According to DFT (r2SCAN), Na5Al3F14 [P4/mnc, #128] has a bulk modulus of 53 GPa.